First-principles data

LaCuP (P63/mmc) | r²SCAN | Cu–P nearest-neighbor distance: 2.32 angstrom | La–Cu nearest-neighbor distance: 3.16 angstrom
CrFeP2 (Pmc21) | r²SCAN | maximum local spin magnetic moment μ_spin within a sphere: 1.58 μ_B | E(best non-AM order) − E(best AM order): -91 meV per magnetic atom
Na3Eu2(BO3)3 (Amm2) | r²SCAN | B–O nearest-neighbor distance: 1.37 angstrom | Na–O nearest-neighbor distance: 2.31 angstrom | Eu–O nearest-neighbor distance: 2.36 angstrom
Fe5F18 (P-31m), temperature: 300 | Boltzmann equation in r2SCAN+U (remark: without scattering by spins) | isotropically averaged lattice contribution to the thermal conductivity at 300 K (DFT+U, r2SCAN functional): 2.63 W/(m·K) | lattice thermal conductivity along the least conductive direction at 300 K (BTE, r2SCAN+U): 2.04 W/(m·K) | lattice thermal conductivity anisotropy κ_max/κ_min at 300 K (r2SCAN+U, BTE): 1.87
bismuth indate (Cmc21), (021)-oriented surface | r²SCAN | specific surface energy: 0.76 J/m2
CrCu5 (C2/m) | LDA (remark: doubtful: it includes the strain energy of another functional's geometry) | formation energy per atom: 0.25 eV atom⁻¹
ordered Cd0.4Zn0.6Te (Cm), H_{i}^{0} defect, 30-atom supercell | PBEsol (remark: doubtful) | calculated largest spacing between adjacent energy levels near the Fermi level: 0.542 eV; vs lab value: Cd0.4Zn0.6Te (alloy, zinc blende, F-43m): optical gap = 1.7 eV (film, direct; thermally evaporated, annealed at 400 C in Ar, UV-VIS-NIR spectroscopy)
GeO2 (110) [P42/mnm] on an AlInN2 (010) [Pmc21] [wurtzite (10-10)] substrate | r2SCAN+rVV10 with HSE06 band edges | valence band step from AlInN2 to GeO2: -3.10 eV | conduction band step from AlInN2 to GeO2: -1.87 eV
NaTiSi2O6 (P-1) | r2SCAN+U | 11 component of the elastic stiffness tensor in Voigt notation: 240 GPa | 12 component of the elastic stiffness tensor in Voigt notation: 65.4 GPa | 13 component of the elastic stiffness tensor in Voigt notation: 62.0 GPa | 22 component of the elastic stiffness tensor in Voigt notation: 212 GPa | 23 component of the elastic stiffness tensor in Voigt notation: 84.2 GPa | 33 component of the elastic stiffness tensor in Voigt notation: 202 GPa
Cs2AgPbF6 (Fm-3m) | r²SCAN | average interband dielectric loss factor ε″ over the 800–2500 nm band: 3.5
EuAlF5 (Immm) | r²SCAN | electron occupation of the 2p subshell per fluorine atom: 5.6 | occupied F 2p band centre relative to the VBM: -8.25 eV
WNi4Pt4 (I4/mmm) | r²SCAN | principal EFG component Vzz at the W site: -13.2 ×10²¹ V/m² | (Vxx − Vyy)/Vzz at the W site: 0.00 | (Vxx − Vyy)/Vzz at the Ni site: 0.86
Sc2RuZn4 (P4/nmm) | r²SCAN | Sc–Ru nearest-neighbor distance: 2.46 angstrom | nearest-neighbour Zn–Zn distance: 2.52 angstrom | Sc–Zn nearest-neighbor distance: 2.79 angstrom
MnSc6O12 (R-3) | r2SCAN+U | principal EFG component Vzz at the Mn site: 2.45 ×10²¹ V/m² | (Vxx − Vyy)/Vzz at the Mn site: 0.42 | modulus of the manganese nuclear quadrupole coupling e²Qq/h: 19.5 MHz | Mn NQR frequency ν_NQR (highest line): 5.68 MHz | principal EFG component Vzz at the Sc site: -1.71 ×10²¹ V/m² | (Vxx − Vyy)/Vzz at the Sc site: 0.38
TiMoAl2 (P4/mmm) | r²SCAN | product of resistivity and electron mean free path along the least favourable axis: 14.4 ×10⁻¹⁶ Ω m²
SrCuSn3 (Cmcm) | r²SCAN | density of states at the Fermi level: 0.33 per eV per atom
ordered Cd0.8Mg0.2Se0.4Te0.6 (Imm2) | PET-OMat-S (machine-learned potential) | compression modulus: 38 GPa
MoFeNiPt (I-4m2) | r²SCAN | density of states at the Fermi energy including spin-orbit interaction: 0.72 per eV per atom
Ca2Rh4InSb3 (P-4m2), Sb-121 Mossbauer data | r²SCAN | average isomer shift relative to InSb: 1.93 mm/s
zinc blende ZnS, Ge_{S} defect | r2SCAN with HSE06 band edges | (+1/0) CTL above the VBM: 1.26 eV | (+1/0) CTL below the CBM: 2.12 eV | (-1/-2) CTL above the VBM: 2.71 eV | (-1/-2) CTL below the CBM: 0.66 eV
Na2Co(SO4)2·4H2O (P21/c) | r2SCAN+U shifted to the HSE06 gap | energy at which direct absorption first reaches 1 per micrometre: 5.79 eV | calculated onset energy in excess of the band gap Eg: 0.69 eV | energy at which direct absorption first reaches 10 per micrometre: 6.97 eV | coefficient of direct absorption for 589 nm light: 0.00 per μm | ideal PCE at 0.5 μm absorber thickness (direct transitions only): 0.0 %
Zr5Te6 (P-3m1), neutral Zr vacancy, site 6g at 0.3 0 0, Zr-rich | r2SCAN+rVV10 | unrelaxed E_form: 1.63 eV | change in total magnetic moment: 0.0 μ_B
CuHg2BS4 (I-4) | r2SCAN with HSE06 band edges | p-type Fermi-level pinning energy relative to the valence band maximum: 0.11 eV | n-type pinning energy below the conduction band minimum: 0.43 eV
MnIn2Se3S (P1), for T = 300 K | r2SCAN+rVV10 | cutoff frequency for 50% of the phonon heat transport in 100 nm grains: 39 cm-1 | cutoff frequency for 90% of the phonon heat transport in 100 nm grains: 71 cm-1
silver manganese phosphate (P-1) | r2SCAN+U | 44 component of the elastic stiffness tensor in Voigt notation: 33.2 GPa | 55 component of the elastic stiffness tensor in Voigt notation: 20.7 GPa | 66 component of the elastic stiffness tensor in Voigt notation: 21.4 GPa | 14 component of the elastic stiffness tensor in Voigt notation: 10.9 GPa | 15 component of the elastic stiffness tensor in Voigt notation: -11.6 GPa | 16 component of the elastic stiffness tensor in Voigt notation: 7.2 GPa
Ba6O5F (C2/m) | r²SCAN | ε1 at 633 nm: 1.4 | absorptive part ε2 of the complex permittivity for 633 nm light: 0.19
C2/m HgCdO2(100) on Pmc21 AlGaN2(010) [wurtzite (10-10)] | r2SCAN+rVV10 | work of separation: 1.02 J/m2 | d_min (film–substrate): 1.91 angstrom | interface dipole Δ: -0.17 eV
Cd5OS4 (I-4m2), F_{O} defect, in the growth regime where the defect forms most readily | r2SCAN with HSE06 band edges (remark: further charges may be stable) | formation energy E_f of the defect with charge +1 for a Fermi level at the top of the valence band: -1.62 eV
Fe6AlSn (P4/mmm) | r²SCAN | formation energy per atom: -0.02 eV atom⁻¹
Lu3Mg2VS8 (R-3m) | r²SCAN | formation energy per atom: -1.92 eV atom⁻¹
tetragonal tungsten disilicide (I4/mmm), holes | r2SCAN + spin-orbit coupling (remark: The undoped crystal's own electrons and holes change the coefficient by 10 μV/K or more up to 10²⁰ per cm³ at 300 K, up to 10²¹ at 600 K and up to 10²¹ at 900 K, and the second set's often at heavier doping and lower temperature too. Those values, of which some even have their sign reversed, hang on the overlap, and on giving electrons and holes the same relaxation time. HSE06 gives these bands no gap) | maximum PF/τ at 300 K: 0.082 ×10¹⁰ W/(m K² s) | maximum PF/τ at 600 K: 0.61 ×10¹⁰ W/(m K² s) | maximum PF/τ at 900 K: 1.9 ×10¹⁰ W/(m K² s)
HgInSb (C2/m) | TM | volume: 25.7 Å^3/atom